Calculations on CrGaO6V2 in No. 146 with r2SCAN+U yield an average electron effective mass of 3.90 m_0.

With r²SCAN, we obtain for LaHO (lanthanum hydride oxide) in No. 129 an average electron effective mass of 0.69 m_0.